Calculated properties

## GaAl3NAs3 [P3m1]
GFN1-xTB (tight binding) results
atomic volume: 19.6 Å3/atom

## O₁₂Sr₄Ta₃Ti [No. 123]
r2SCAN results
atomic volume: 12.9 Å3/atom

## As₂Pd₈Se [No. 12]
r2SCAN results
σ_abs/V for a small spherical nanoparticle in water at λ = 400–700 nm: 18 μm²/μm³
σ_abs/V for a small spherical nanoparticle in water at λ = 700–1350 nm: 5.4 μm²/μm³

## Ti3Pt on Ge(110)
r2SCAN results
areal energy density of the interface: 0.22 J/m²

## Cu₃O₄Sr [No. 65], at 600 kelvin
r2SCAN results
median mean free path Λ of thermal energy carriers: 5.5 nm
median v_g of heat-carrying phonons: 3.1 km/s
median heat-carrier lifetime: 2.1 ps

## LaRh₃Y₂ [No. 164]
r2SCAN results
remark: metallic, and in good metals electrons carry most of the heat
bulk modulus divided by modulus of rigidity: 5.44
longitudinal wave velocity: 4.00 km/s
transverse sound velocity: 1.54 km/s
Debye sound velocity v_D: 1.74 km/s
Debye temperature T_D: 188 K
minimum lattice contribution to the thermal conductivity: 0.52 W/m-K

## wolframite-type iron orthovanadate [No. 13], (0 0 1) slab, t_film = 4.8 Å
HSE06 results
remark: not the ground state
net magnetization: 0.83 μ_B/atom

## AlC₂Mo₄Zn [No. 187]
r2SCAN results
V_zz(Zn): -5.56 ×10²¹ V/m²
EFG asymmetry parameter η at the Zn site: 0.00
modulus of the zinc nuclear quadrupole coupling e²Qq/h: 16.4 MHz
highest ν_NQR(Zn): 4.92 MHz
V_zz(Al): -3.90 ×10²¹ V/m²
EFG asymmetry parameter η at the Al site: 0.00

## Mg₃MoN₄ [No. 31]
DD-RSH-CAM with spin-orbit coupling results
calculated difference between the lowest direct and fundamental band gaps (E_dir − E_g) in DD-RSH-CAM: 0.06 eV

## CuNiSn [No. 139], using the AgCuSn cell parameters
PBEsol results
density of states N(E) averaged over approximately E_F ± 0.2 eV: 0.707 states/eV per atom

## BiBrO₂Sr [No. 63], selenium atom occupying a bromine lattice site
r2SCAN with HSE06 band edges results
emission FWHM at 300 K for electron capture in charge state 0: 0.45 eV

## F-43m ZnTe(100) on F-43m GaSb(100), fit 2
HSE06 results
remark: this method missed its lab check
CBM of ZnTe relative to GaSb: 0.88 eV
experimental value: the interface of GaSb with ZnTe: conduction band offset = 1.25 eV (in size, crystalline ZnTe on GaSb(110), photoemission)

## Ti5VAlC3 [R3m], -0.5% uniaxial strain along [0001]
PBEsol results
unit-cell edge length a: 3.006 Å
c lattice constant: 48.18 Å
D_calc: 4.667 g/cm³
mean nearest-neighbor separation: 2.229 Å
shortest center-to-vertex distance in the Ti coordination polyhedron: 2.046 Å
longest center-to-vertex distance in the Ti coordination polyhedron: 2.166 Å

## AsBi₂S₂ [No. 12], hole carriers
HSE06 + spin-orbit coupling results
Seebeck coefficient (1e+18 cm⁻³ doping, 300 K): 176 μV/K
Seebeck coefficient (1e+19 cm⁻³ doping, 300 K): 167 μV/K
Seebeck coefficient (1e+20 cm⁻³ doping, 300 K): 43 μV/K

## Y2S [P4/nmm]
r2SCAN+rVV10 results
per-atom electron population of the occupied Y(4d) states: 2.1
occupied Y 4d band center relative to the Fermi level: -2.13 eV
per-atom electron population of the occupied S(3p) states: 4.6
occupied S 3p band center relative to the Fermi level: -5.30 eV

## O₁₆ReSi₇ [No. 1]
r2SCAN results
remark: the magnetic order is undecided
net magnetization: 0.04 μ_B/atom

## Rb3Na2TlBi2 [P3m1]
r2SCAN+rVV10 results
V_zz(Tl): 0.077 ×10²¹ V/m²
EFG asymmetry parameter η at the Tl site: 0.00

## Mg3Ni2Zn [Fd-3m]
r2SCAN results
enthalpy of formation: -0.19 eV per atom

## GeIrO₄ [No. 65]
r2SCAN results
degree of elongation of the equilibrium particle shape: 1.01
flatness of the minimum-surface-energy crystal shape: 1.372
dominant facet family's share of the equilibrium crystal shape (ECS) area: 29 %
weighted surface energy of the Wulff shape: 1.64 J/m²
energy of formation of a 5 nm nanocrystal: -1.150 eV per atom

## CuSbY₂ [No. 38]
r2SCAN results
D(E_F) with spin-orbit interaction: 0.47 per eV per atom

## AgCuO₈Se₂ [No. 2], at 300 kelvin
r2SCAN results
v_median of heat carriers along the axis of largest κ: 2.1 km/s
median relaxation time of heat-carrying phonons along the highest-κ direction: 6.8 ps

## O₄OsSc [No. 109]
HSE06 results
calculated E_g: 1.68 eV

## D019 Ti₃Al(101̄0)/monoclinic ZrO₂(110) interface
r2SCAN+rVV10 with HSE06 band edges results
remark: this method failed a lab check: a barrier's change between two metals on one substrate
n-type barrier height: 1.18 eV
p-type barrier height: 4.02 eV

## orthorhombic perovskite LaO₃Tm, thulium-on-lanthanum antisite, in the growth environment that most promotes this defect
r2SCAN with HSE06 band edges results
remark: further charges may be stable
formation energy at the VBM for charge state 0: 0.92 eV
formation energy at the VBM for charge state -1: 6.52 eV
formation energy at the VBM for charge state -2: 12.03 eV